Computed values

crystal  symmetry  system  functional  result
ordered Sr0.5Ca0.5AuSi  P-3m1  -  PET-OMat-S (machine-learned potential)  G_Hill 29.37 GPa; E_Hill 75.96 GPa; elastic constant C11 128.3 GPa; elastic constant C12 64.00 GPa; elastic constant C13 34.56 GPa; elastic constant C33 68.97 GPa
CsTlCu2Cl4  I222  -  PET-MAD-S 1.6+D3(BJ) (machine-learned potential)  G_Hill 5.25 GPa; E_Hill 14.03 GPa; ν_VRH 0.336; polycrystalline longitudinal elastic wave velocity v_l 2.216 km s⁻¹; transverse wave speed c_T in a polycrystalline solid 1.100 km s⁻¹; θ_D^el 119.6 K
RbAlHf2O6  P4/mmm  -  MACE-MPA-0 (machine-learned potential)  G_Hill 82.85 GPa; E_Hill 209.0 GPa; elastic constant C11 313.9 GPa; elastic constant C12 71.05 GPa; elastic constant C13 52.17 GPa; elastic constant C33 334.9 GPa
Ti2Nb2C3  C2/m  -  PET-OMat-S (machine-learned potential)  G_Hill 126.2 GPa; E_Hill 315.9 GPa; ν_VRH 0.252; polycrystalline longitudinal elastic wave velocity v_l 7.833 km s⁻¹; transverse wave speed c_T in a polycrystalline solid 4.510 km s⁻¹; θ_D^el 648.7 K
CaMg2S3  Immm  -  PET-OMAD-S (machine-learned potential)  G_Hill 45.07 GPa; E_Hill 110.8 GPa; ν_VRH 0.229; polycrystalline longitudinal elastic wave velocity v_l 6.917 km s⁻¹; transverse wave speed c_T in a polycrystalline solid 4.099 km s⁻¹; θ_D^el 505.9 K
SrAgGe3  I4mm  -  PET-OMat-S (machine-learned potential)  G_Hill 17.11 GPa; E_Hill 46.76 GPa; elastic constant C11 70.67 GPa; elastic constant C12 54.30 GPa; elastic constant C13 47.29 GPa; elastic constant C33 85.53 GPa
Zn3As2O8  P-1  -  MACE-MPA-0 (machine-learned potential)  G_Hill 29.76 GPa; E_Hill 77.48 GPa; ν_VRH 0.302; polycrystalline longitudinal elastic wave velocity v_l 4.731 km s⁻¹; transverse wave speed c_T in a polycrystalline solid 2.521 km s⁻¹; θ_D^el 357.3 K
Mg2Zn3S3O2  P1  -  r2SCAN meta-GGA  G_Hill 34.03 GPa; E_Hill 90.76 GPa; mixing enthalpy with respect to C2 Mg2Zn3O5 and C2 Mg2Zn3S5 30.07 meV per atom; ν_VRH 0.334; polycrystalline longitudinal elastic wave velocity v_l 6.025 km s⁻¹; transverse wave speed c_T in a polycrystalline solid 3.010 km s⁻¹
TiNi4Ga3  I4/mmm  -  MACE-MPA-0 (machine-learned potential)  G_Hill 37.15 GPa; E_Hill 103.3 GPa; elastic constant C11 249.5 GPa; elastic constant C12 74.92 GPa; elastic constant C13 153.2 GPa; elastic constant C33 161.4 GPa
ordered GaAs0.8Sb0.2  I-4m2  -  PET-MAD-S 1.6 (machine-learned potential)  G_Hill 38.59 GPa; E_Hill 95.35 GPa; elastic constant C11 118.2 GPa; elastic constant C12 20.31 GPa; elastic constant C13 41.88 GPa; elastic constant C33 95.76 GPa
CaPtAs2  Cmcm  -  PET-OMat-S (machine-learned potential)  G_Hill 24.83 GPa; E_Hill 67.76 GPa; ν_VRH 0.364; polycrystalline longitudinal elastic wave velocity v_l 3.942 km s⁻¹; transverse wave speed c_T in a polycrystalline solid 1.821 km s⁻¹; θ_D^el 220.2 K
ZrRu2SiGe  P4/mmm  superlattice with a 1 + 1 repeat  GGA-PBEsol  G_Hill 69.54 GPa; E_Hill 186.3 GPa; ν_VRH 0.339; polycrystalline longitudinal elastic wave velocity v_l 5.878 km s⁻¹; transverse wave speed c_T in a polycrystalline solid 2.899 km s⁻¹; θ_D^el 386.0 K